Computed values

O2 Sb2 Sr5 (Pnma, #62)
functional: r2SCAN
magnetic moment: 0.00 μ_B/atom